First-principles data

Formula & Space group & Theory & Volume of the conventional unit cell [Å³] & Number of formula units Z \\
\hline
CaCu$_5$ & P6/mmm, #191 & vdW-DF-cx & 88.14 & 1 \\